Calculated properties

r²SCAN run on SnCo10B3 (Fm-3m, no. 225) finished: unit cell volume (112 atoms) = 1145 Å³, volume per atom = 10.22 Å³